[DFT (PBEsol)] ilmenite CdSnO3: unit cell volume (hexagonal axes, 30 atoms) = 391.8 Å³
[r2SCAN+rVV10] α-HgS: unit cell volume = 144.3 Å³, number of formula units Z = 3, volume per atom = 24.05 Å³
[r2SCAN+rVV10] Cd2 Ge1 P4 Sn1 [I-4]: conventional cell volume (16 atoms) = 379.0 Å³, volume per atom = 23.69 Å³
[MACE-MPA-0 (machine-learned potential)] Ge1 Pd2 Si1 [P21/m]: unit cell volume = 124.3 Å³, number of atoms in the cell = 8
[r2SCAN meta-GGA] In3Al2P2As3 [R3m]: unit-cell volume (hexagonal axes) = 752.4 Å³, number of atoms in the cell = 30, volume per atom = 25.08 Å³
[r2SCAN meta-GGA] Ce1 Ge1 N1 Ni2 [Cmcm]: unit cell volume (Z = 4) = 275.4 Å³
[r2SCAN meta-GGA] Pb1 Se2 Ta1 [P-6m2]: volume of the unit cell = 98.09 Å³, number of atoms in the cell = 4, volume per atom = 24.52 Å³
[optB86b-vdW] GeSi3O8 [P2/m]: unit-cell volume = 99.91 Å³, number of atoms in the cell = 12
[HSE06 hybrid DFT] Mg2 O8 V2 Zn1 [C2/m]: unit cell volume (Z = 2) = 286.5 Å³, volume per atom = 11.02 Å³
[PBE+D4] Ca1 Cd1 Cl4 [P2/m]: cell volume V = 156.8 Å³, number of atoms in the cell = 6
[MACE-MPA-0 (machine-learned potential)] Al3 Ni1 Ru2 [Cmmm]: unit-cell volume (12 atoms) = 157.2 Å³
[r2SCAN meta-GGA] Ba1 Ca2 Cu2 Ge2 [R-3m]: unit-cell volume (hexagonal axes, 21 atoms) = 517.0 Å³, volume per atom = 24.62 Å³